* C20H8F10O4 in P-1, triclinic: r²SCAN+rVV10 electron eff. mass (4° off the (100) normal) 1.7 m_0, effective electron mass along a direction 2° from [010] 7.9 m_0
* KBiF6 in P4_2/mcm, tetragonal: r2SCAN meta-GGA in-plane (ab) electron effective mass 1.4 m_0, effective electron mass in the c direction 1.7 m_0
* Na2Bi(AsO4)(CO3) in P2_1/m, monoclinic: r2SCAN meta-GGA electron effective mass m_e* along the a direction 0.43 m_0, electron effective mass along [010] 1.6 m_0
* PaNbVO6 in P-31c: r²SCAN+U in-plane (ab) electron effective mass 6.7 m_0, effective electron mass in the c direction 4.0 m_0
* FeAmO3 in Pnma, orthorhombic: r²SCAN+U electron effective mass along [010] 6.6 m_0, effective electron mass in the c direction 7.1 m_0, electron effective mass m_e* along the a direction 9.3 m_0
* TlHCO2 in Pnna, orthorhombic: r2SCAN meta-GGA electron effective mass m_e* along the a direction 0.40 m_0, electron effective mass along [010] 0.92 m_0, effective electron mass in the c direction 1.0 m_0
* Y2Cr3O12 in Fddd, orthorhombic: r2SCAN meta-GGA electron effective mass m_e* along the a direction 1.3 m_0, electron effective mass along [010] 1.4 m_0, effective electron mass in the c direction 1.6 m_0
* CsTlInCl3 in C2/m, monoclinic: r²SCAN+rVV10 m_e* (21° from [10−1]) 1.2 m_0, electron effective mass along [010] 1.3 m_0, m_e* (14° from [101]) 2.1 m_0
* Ba2CdO2I2 in C2/m, monoclinic: r²SCAN+rVV10 m_e* at 16° from the ab-plane normal 0.34 m_0, electron effective mass along [010] 0.40 m_0, electron effective mass m_e* at 16° from a 0.59 m_0
* FrGdW2O8 in C2/c: r²SCAN+U electron effective mass m_e* at 3° from a 2.1 m_0, m_e* at 3° from the ab-plane normal 2.6 m_0
* Rb2MnSbF6 in I4/mmm, tetragonal: r²SCAN+U in-plane (ab) electron effective mass 9.0 m_0, effective electron mass in the c direction 14 m_0
* Tl2NbOF5 in I4mm, tetragonal: r²SCAN+rVV10 in-plane (ab) electron effective mass 9.8 m_0, effective electron mass in the c direction 17 m_0
* Sr2PbSnO6 in P21/c: r2SCAN meta-GGA electron effective mass along [010] 0.43 m_0, m_e* at 3° from the ab-plane normal 0.52 m_0, electron effective mass m_e* at 3° from a 0.60 m_0
* Eu6UO12 in R-3: r2SCAN meta-GGA in-plane (ab) electron effective mass 14 m_0, effective electron mass in the c direction 15 m_0
* Ba2FeInO5 in Imma: r²SCAN+U electron effective mass m_e* along the a direction 0.39 m_0, effective electron mass in the c direction 0.42 m_0, electron effective mass along [010] 0.63 m_0
* KRhF4 in C2/c, monoclinic: r2SCAN meta-GGA electron effective mass along [010] 2.9 m_0, effective electron mass in the c direction 3.0 m_0
* RbAtBr2 in R-3m, rhombohedral: r²SCAN+rVV10 in-plane (ab) electron effective mass 1.8 m_0, effective electron mass in the c direction 0.38 m_0
* RbBaSb in P63/mmc: r²SCAN+rVV10 in-plane (ab) electron effective mass 0.41 m_0, effective electron mass in the c direction 0.22 m_0
* BaCaMgSbAs in Cmc2_1, orthorhombic: r²SCAN+rVV10 electron effective mass m_e* along the a direction 0.16 m_0, effective electron mass in the c direction 0.78 m_0, electron effective mass along [010] 0.94 m_0
* C12H17NO3 in P-1, triclinic: r²SCAN+rVV10 m_e* (3° from [110]) 7.1 m_0
* CsRb(SeH)2 in Pm: r²SCAN+rVV10 m_e* (16° from [10−1]) 0.34 m_0, electron effective mass along [010] 0.35 m_0, m_e* (10° from [101]) 0.49 m_0
* Na2TbTmSe4 in P2/m, monoclinic: r²SCAN+rVV10 electron effective mass along [010] 0.45 m_0, electron effective mass m_e* along the a direction 0.47 m_0, m_e* (⊥ ab) 0.70 m_0
* Li4US4 in C2/m, monoclinic: r2SCAN meta-GGA electron effective mass along [010] 5.6 m_0, electron eff. mass (11° off the (100) normal) 16 m_0
* Rb2LiLuSb2 in Ibam, orthorhombic: r²SCAN+rVV10 effective electron mass in the c direction 0.63 m_0, electron effective mass m_e* along the a direction 1.6 m_0, electron effective mass along [010] 5.9 m_0
* La2AgCuO2S2 in P-4m2, tetragonal: r2SCAN meta-GGA in-plane (ab) electron effective mass 0.38 m_0, effective electron mass in the c direction 0.54 m_0
* Nd(NO3)3·6H2O in P-1, triclinic: r²SCAN+rVV10 electron effective mass m_e* at 8° from a 13 m_0, electron effective mass at 12° from the normal to the ac plane 34 m_0, conduction-band effective mass at 10° from the c axis 41 m_0
* In2TeSe2 in C2/m, monoclinic: r²SCAN+rVV10 electron effective mass along [010] 0.14 m_0, electron eff. mass (19° off the (100) normal) 0.26 m_0, conduction-band effective mass at 19° from the c axis 0.28 m_0
* Cs2TaSBr5 in I4mm, tetragonal: r²SCAN+rVV10 in-plane (ab) electron effective mass 1.1 m_0, effective electron mass in the c direction 20 m_0
* C11H11BrO2S in P-1, triclinic: r²SCAN+rVV10 conduction-band effective mass at 13° from the c axis 2.1 m_0, electron effective mass at 15° from the normal to the ac plane 3.7 m_0, electron effective mass m_e* at 24° from a 13 m_0
* RbNaPbCl6 in P312, trigonal: r²SCAN+rVV10 in-plane (ab) electron effective mass 1.8 m_0, effective electron mass in the c direction 1.4 m_0
* CsZnBe3F9 in P-6c2, hexagonal: r2SCAN meta-GGA in-plane (ab) electron effective mass 0.64 m_0, effective electron mass in the c direction 0.57 m_0
* Hf2Pd2AlSb in I-42d, tetragonal: r2SCAN meta-GGA in-plane (ab) electron effective mass 0.47 m_0, effective electron mass in the c direction 1.0 m_0